Computed values

K7CaYFe (space group R-3m) by r²SCAN => unit-cell volume (hexagonal axes) 3435 Å³, number of formula units Z 6, volume per atom 57.25 Å³
orthorhombic GaAl5As6 (space group Pmm2, no. 25) by GFN1-xTB (tight binding) => unit cell volume 264.4 Å³, number of atoms in the cell 12
W2AuAl5 (space group P4/mmm) by PBE => unit cell volume 125.4 Å³, number of formula units Z 1
hexagonal CaCuBi (space group P-62m, no. 189) by PET-MAD-S 1.6 (machine-learned potential) => unit cell volume (9 atoms) 212.2 Å³
CaSrZr2O6 (space group P4/mmm) by r²SCAN => unit cell volume (10 atoms) 141.1 Å³
Ti4MoAl (space group P4/mmm) by r²SCAN+rVV10 => unit cell volume (6 atoms) 97.82 Å³
normal spinel MgAl2O4 by PBEsol+D3 => cell volume (56 atoms) 533.9 Å³, volume per atom 9.535 Å³
orthorhombic Ag3AlGe2 (space group Cmmm, no. 65) by r²SCAN => unit cell volume 2956 Å³, number of formula units Z 26